Computed values

## orthorhombic PdPt₆Sb₂ (palladium platinum antimonide) (Immm, No. 71)
r2SCAN results
principal EFG component Vzz at the Pd site: -2.22 ×10²¹ V/m²
absolute value of the nuclear quadrupole coupling constant of palladium: 35.5 MHz
max. NQR freq. (Pd): 10.1 MHz
principal EFG component Vzz at the Sb site: -19.0 ×10²¹ V/m²
asymmetry parameter η of the Sb EFG tensor: 0.25

## Al4Se3SH4 (P1)
optB88-vdW results
atomic volume: 21 A^3/atom

## monoclinic GaB₃As₃Sb (Cm, No. 8)
r2SCAN results
heat of formation: 0.2 eV per atom

## monoclinic Sc₄AsTeSeS (P2/m, No. 10)
r2SCAN results
remark: doubtful
DOS near EF (about ±0.2 eV): 0.485 states/eV per atom